Computed values

Within r2SCAN meta-GGA, BaSi4O9 (C2) is found to have a wavenumber of the lowest-lying optical phonon at the Brillouin zone centre (negative if imaginary) of 35.13 cm-1, a one-third of the trace of the high-frequency dielectric tensor of 2.942 and a polarization-averaged long-wavelength refractive index of 1.715.

CaPtAl (P-62m, hexagonal) was studied in PET-OMAD-S (machine-learned potential), where its wavenumber of the lowest-lying optical phonon at the Brillouin zone centre (negative if imaginary) equals 71.65 cm-1.

strontium aluminum tantalate (Sr2AlTaO6) (R-3, rhombohedral) was studied in r2SCAN meta-GGA, where its wavenumber of the lowest-lying optical phonon at the Brillouin zone centre (negative if imaginary) equals 44.74 cm-1, its one-third of the trace of the high-frequency dielectric tensor equals 4.016, its polarization-averaged long-wavelength refractive index equals 2.004 and its refractive index difference n_e − n_o equals 0.000.

Within DFT (PBEsol), WNbSiGe (Pmm2) is found to have a wavenumber of the lowest-lying optical phonon at the Brillouin zone centre (negative if imaginary) of 45.72 cm-1, a λ_ep of 0.525 and a 300 K electron mean free path of 5.401 nm.

TaVCSi (P-3m1) was studied in PET-OMAD-S (machine-learned potential), where its wavenumber of the lowest-lying optical phonon at the Brillouin zone centre (negative if imaginary) equals 104.7 cm-1.

Within SevenNet-0+D3(BJ) (machine-learned potential), BaSiSe3 (C2/m, monoclinic) is found to have a wavenumber of the lowest-lying optical phonon at the Brillouin zone centre (negative if imaginary) of 34.64 cm-1.

LaCoGe (I41md, tetragonal) was studied in DFT (PBEsol), where its wavenumber of the lowest-lying optical phonon at the Brillouin zone centre (negative if imaginary) equals 38.21 cm-1.

Sn3GeSi (R3m) was studied in r2SCAN meta-GGA, where its wavenumber of the lowest-lying optical phonon at the Brillouin zone centre (negative if imaginary) equals 31.56 cm-1.

Within MACE-MPA-0 (machine-learned potential), Ta2WNi (P4/mmm) is found to have a wavenumber of the lowest-lying optical phonon at the Brillouin zone centre (negative if imaginary) of 79.70 cm-1.

Within HSE06 hybrid DFT, TlAlF4 (P4/mmm) is found to have a wavenumber of the lowest-lying optical phonon at the Brillouin zone centre (negative if imaginary) of 19.53 cm-1.

In3Ga2P3Sb2 (R3m, rhombohedral) was studied in r2SCAN meta-GGA, where its wavenumber of the lowest-lying optical phonon at the Brillouin zone centre (negative if imaginary) equals 27.11 cm-1.

Within SevenNet-0 (machine-learned potential), Ru5Al2 (R-3m, rhombohedral) (using the Fe5Al2 cell parameters) is found to have a wavenumber of the lowest-lying optical phonon at the Brillouin zone centre (negative if imaginary) of 116.7 cm-1.

Within DFT (PBEsol), BaCd2AuZn (I4mm, tetragonal) is found to have a wavenumber of the lowest-lying optical phonon at the Brillouin zone centre (negative if imaginary) of 61.25 cm-1, a ρ_ab (phonon-limited, 300 K) of 23.77 uOhm cm, a phonon-limited resistivity along the c axis at 300 K of 28.45 uOhm cm, a λ_ep of 0.608 and a 300 K electron mean free path of 5.588 nm.

SrAg2In (F-43m, cubic) was studied in HSE06 hybrid DFT, where its wavenumber of the lowest-lying optical phonon at the Brillouin zone centre (negative if imaginary) equals 55.73 cm-1.

Within DFT (PBEsol), BiSbO3 (Pna21, orthorhombic) (+1.5% uniaxial deformation along [100]) is found to have a wavenumber of the lowest-lying optical phonon at the Brillouin zone centre (negative if imaginary) of 33.37 cm-1, a one-third of the trace of the high-frequency dielectric tensor of 5.696 and a polarization-averaged long-wavelength refractive index of 2.387.

Within MACE-MPA-0 (machine-learned potential), Ga4AlP4Sb (Imm2) (-2% biaxial strain in the (001) plane) is found to have a wavenumber of the lowest-lying optical phonon at the Brillouin zone centre (negative if imaginary) of 64.74 cm-1.